Calculated properties

Formula, Space group, Method, Result
AgFeO6Si2, C2/c, r2SCAN+U, E_hull 32 meV/atom; density 4.72 g/cm³
F5NSr4, Immm, DFT (r2SCAN), E_hull 54 meV/atom; cohesive energy per atom 4.96 eV per atom; density 4.17 g/cm³